Task: estimate the optB88-vdW result for PdGa [P213].
Answer: unit cell volume 122.6 Å³ and number of atoms in the cell 8

Task: estimate the hybrid DFT (HSE06) result for HgS [R3m].
Answer: unit cell volume (hexagonal axes) 467.3 Å³ and number of formula units Z 9

Task: estimate the DFT (PBEsol) result for In₆AsSb₅ [P3m1, no. 156].
Answer: unit cell volume (12 atoms) 402.6 Å³

Task: estimate the DFT (PBE) result for OsInGa₂ [P4₂/mnm, no. 136].
Answer: unit cell volume 315.5 Å³ and number of atoms in the cell 16

Q: What does DFT (PBEsol) give for PtCu₅ [P4/mmm, no. 123]?
A: The unit cell volume (6 atoms) is 72.14 Å³.

Q: What does PET-OMAD-S (machine-learned potential) give for GaAlAsSb [P3m1, no. 156]?
A: The unit cell volume is 103.6 Å³ and the number of atoms in the cell is 4.

Q: What does DFT (PBEsol) give for Fe₃Co₂Pt [P4/mmm, no. 123]?
A: The unit cell volume (6 atoms) is 71.27 Å³.

Q: What does GFN1-xTB (tight binding) give for Ge₇C [P3m1, no. 156]?
A: The unit cell volume is 172.0 Å³ and the number of atoms in the cell is 8.

Task: estimate the DFT (PBE) result for C3Si [P3m1].
Answer: unit cell volume (12 atoms) 97.78 Å³

Task: estimate the DFT (r2SCAN) result for Ti₆NbGa₅ [Immm, no. 71].
Answer: unit cell volume (Z = 2) 380.6 Å³ and volume per atom 15.86 Å³

Task: estimate the DFT (PBEsol) result for Zr3IrNi2Zn3 [P-62m].
Answer: unit cell volume 139.8 Å³ and number of atoms in the cell 9

Task: estimate the DFT (PBEsol) result for ThSb2 [P4/nmm].
Answer: unit cell volume (Z = 2) 171.3 Å³

Q: What does rVV10 give for Hf₂SiAsTe₂ [P4̄m2, no. 115]?
A: The unit cell volume is 142.7 Å³, the number of atoms in the cell is 6 and the volume per atom is 23.79 Å³.

Q: What does r²SCAN+rVV10 give for As₅F₃ [P3̄, no. 147]?
A: The unit cell volume (16 atoms) is 377.3 Å³.

Task: estimate the r²SCAN+rVV10 result for BaHgS2 [R-3m].
Answer: unit cell volume (hexagonal axes, Z = 3) 457.9 Å³ and volume per atom 38.16 Å³

Q: What does SevenNet-0+D3(BJ) (machine-learned potential) give for ZnIn₂Se₄ [Fmm2, no. 42]?
A: The unit cell volume (Z = 4) is 753.3 Å³.